Calculated properties

Compound, Symmetry, Functional, Calculated excess of the least direct gap over the band gap by DD-RSH-CAM [eV]
orthorhombic calcium thioaluminate (CaAl2S4), "Imma, no. 74", DD-RSH-CAM, 0.00
orthorhombic titanium disulfide (TiS2), "Pnma, no. 62", DD-RSH-CAM, 0.00
alpha-boron oxide, -, DD-RSH-CAM, 0.27